Calculated properties

## Na2PdSe2 (Cmc2_1)
r2SCAN results
unit-cell volume (Z = 4): 449.8 Å³

## MoFeAl6 (C2/m)
EAM (force field) results
remark: doubtful: it relaxed to a cell whose proportions differ from the given one's by over 8%
unit-cell volume: 260.3 Å³
number of atoms in the cell: 16

## CuBe2GaTe4 (I-42m)
r²SCAN+rVV10 results
unit-cell volume (Z = 2): 395.0 Å³

## KF3 (I4/mcm)
vdW-DF3-opt2 results
unit-cell volume: 249.1 Å³
number of formula units Z: 4
volume per atom: 15.57 Å³

## Ti2TaSn (Fm-3m)
r2SCAN results
unit-cell volume: 285.1 Å³
number of atoms in the cell: 16

## InGaAl2P2Sb2 (P2)
LDA results
unit-cell volume: 199.9 Å³
number of formula units Z: 1

## SbSBr (Pnma)
PBE+D3(BJ) results
unit-cell volume (12 atoms): 312.9 Å³

## dibarium germanate (I4/mmm)
r2SCAN results
unit-cell volume (Z = 2): 208.0 Å³

## ScHf4GaSb2 (I4/mcm)
r²SCAN+rVV10 results
unit-cell volume (Z = 4): 652.2 Å³

## YPS (Fd-3m)
r2SCAN results
unit-cell volume: 889.6 Å³
number of atoms in the cell: 88
volume per atom: 10.11 Å³

## Ca4AsTe2Br (P2/m)
r²SCAN+rVV10 results
unit-cell volume (8 atoms): 236.9 Å³

## C11H16Cl3N5Pd (P-1)
r²SCAN+rVV10 results
unit-cell volume (Z = 2): 723.6 Å³

## lead monoselenide (Cmcm)
r²SCAN+rVV10 results
unit-cell volume (8 atoms): 227.4 Å³

## NbRuCu4 (F-43m)
MS-B86bl results
unit-cell volume: 301.1 Å³
number of formula units Z: 4

## cubic cadmium difluoride
LDA results
unit-cell volume (Z = 4): 148.6 Å³

## Pd3AgH (Pm-3m)
r2SCAN results
unit-cell volume (Z = 1): 64.35 Å³

## SrHfF4 (I4/mcm)
r2SCAN results
unit-cell volume (Z = 4): 390.5 Å³

## Ba2BiFeO6 (Fm-3m)
r²SCAN+U results
unit-cell volume: 564.8 Å³
number of formula units Z: 4

## AlInGa6N8 (Cm)
PET-MAD-S 1.6+D3(BJ) (machine-learned potential) results
unit-cell volume: 371.9 Å³
number of atoms in the cell: 32

## ScCuSi (Cmcm)
r²SCAN+D3(BJ) results
unit-cell volume: 186.4 Å³
number of atoms in the cell: 12

## CuScSe2 (C2/m)
r²SCAN+rVV10 results
unit-cell volume: 326.4 Å³
number of formula units Z: 4

## elemental lithium (Im-3m)
PBEsol results
unit-cell volume: 39.45 Å³
number of atoms in the cell: 2

## AuSnAs (Cc)
optB86b-vdW results
unit-cell volume: 296.6 Å³
number of atoms in the cell: 12

## CsRbAu2O2 (Immm)
optB88-vdW results
unit-cell volume (24 atoms): 596.6 Å³

## SiGe3C6 (Cm)
PBEsol results
unit-cell volume (20 atoms): 208.6 Å³

## La4SbTeSe2 (Imma)
r²SCAN+rVV10 results
unit-cell volume: 995.5 Å³
number of atoms in the cell: 32
volume per atom: 31.11 Å³

## NaLi2Ti3H3F18 (P1)
r²SCAN0 results
unit-cell volume (Z = 1): 339.1 Å³

## MgPbF6 (P4/mmm)
PBE+D3(BJ) results
unit-cell volume (8 atoms): 146.4 Å³
volume per atom: 18.30 Å³

## Mg6Ti2NbPb3 (C2/m)
r²SCAN+SOC results
unit-cell volume (Z = 2): 488.7 Å³

## Cu3POSe3 (Cm)
r2SCAN results
unit-cell volume (16 atoms): 302.1 Å³

## Sr2YAlO5 (Pbcn)
r2SCAN results
unit-cell volume (72 atoms): 1101 Å³

## SrLaGaSnO6 (P2_1)
r2SCAN results
unit-cell volume: 251.2 Å³
number of formula units Z: 2